When the (011) surface of La7GdO12 (space group I212121) (ending in La4O6 over LaO2, from the bulk band edges) is calculated with hybrid DFT (HSE06), the surface electron affinity is 0.07 eV.

When the (010) surface of Na2NiCrF7 (space group Imma) (ending in half a plane of NaNiF over 2 F, from the bulk band edges) is calculated with r²SCAN+U, the surface electron affinity is 2.85 eV.

We ran DFT (r2SCAN) on the (01-11) surface plane of Sr3ZnNb2O9 (strontium zinc niobate) (space group P-3m1) (top layer Sr2O2 (out of Sr3O3), then ZnNb2O6, from the bulk band edges) and found that its surface electron affinity is 0.96 eV.

We ran r²SCAN+rVV10 on the (10-1) surface plane of Ba2TiS4 (space group P2_1/m) (top layer Ba, then S, from the bulk band edges) and found that its surface electron affinity is 2.01 eV.

When the (110) surface plane of ZnCN2 (zinc carbodiimide) (space group I-42d) (top layer N, then C, from the bulk band edges) is calculated with hybrid DFT (HSE06), the surface electron affinity is 2.59 eV.

When the (0001) surface plane of high-temperature hexagonal barium aluminum oxide (top layer BaO, then Al, from the bulk band edges) is calculated with DFT (r2SCAN), the surface electron affinity is 0.83 eV.

We ran DFT (r2SCAN) on the (01-1) surface plane of BaCuP2O7 (space group P-1) (top layer O, then O, Ba and CuPO2, from the bulk band edges) and found that its surface electron affinity is 4.39 eV.

When the (100) surface plane of C9H11Cd2NO13 (space group P-1) (top layer H (out of H2O2), then a half layer of H, HO2 (out of H2O2) and 2 O, from the bulk band edges) is calculated with hybrid DFT (HSE06), the surface electron affinity is 3.19 eV.

We ran DFT (r2SCAN) on the (100) surface plane of K2LaReN4 (space group I-4) (9.1 Å thick layer) and found that its surface electron affinity is 2.53 eV.

When the (01-12) surface plane of KTe3O6F (space group R-3) (top layer Te, then O, from the bulk band edges) is calculated with hybrid DFT (HSE06), the surface electron affinity is 2.76 eV.

When the (011) surface plane of BaTi4O9 (BT4) (space group Pmmn) (top layer BaO, then O, from the bulk band edges) is calculated with DFT (r2SCAN), the surface electron affinity is 2.66 eV.

When the (11-20) surface plane of RbMnVBr6 (space group P312) (10.0 Å thick layer) is calculated with vdW-DF-cx, the surface electron affinity is 5.32 eV.

We ran DFT (r2SCAN) on the (100) surface plane of Cs3TaO4 (space group I-42m) (12.2 Å thick layer) and found that its surface electron affinity is 1.10 eV.

We ran r²SCAN+rVV10 on the (11-20) surface of MgHgBeS3 (space group P3m1) (5.8 Å film) and found that its surface electron affinity is 3.61 eV.

When the (010) surface plane of NdP5 (space group P2_1/m) (top layer a half layer of NdP, then P, from the bulk band edges) is calculated with DFT (r2SCAN) (remark: 4f levels left out), the surface electron affinity is 4.33 eV.

When the (010) surface plane of Na2ZnS2 (space group Ibam) (top layer Na, then S, from the bulk band edges) is calculated with hybrid DFT (HSE06), the surface electron affinity is 1.82 eV.